Calculated properties

| formula | space group | system | theory | computed energy band gap [eV] | experiment |
|---|---|---|---|---|---|
| CrRu2MoN4 | P-3m1 | - | r²SCAN | 0.00 | - |
| Sr2Ag2SiGe | P4mm | - | HISS | 0.00 | - |
| Cs5GaAs2 | R-3m | - | HSE | 0.00 | - |
| Ca2Mg3CdP4 | P-3m1 | - | r²SCAN | 1.48 | - |
| HgTl4S2(1 0 0) | P-1 | slab thickness = 3.9 Å | HSE | 2.01 | - |
| YGaH6 | R-3m | under biaxial strain of +2% in the (0001) plane | rVV10 | 0.00 | - |
| Tl2Sc2NpS6 | C2/m | - | HSE | 2.08 | - |
| titanium trisulfide | P2_1/m | - | vdW-DF-cx | 0.23 | band gap = 1.3 eV |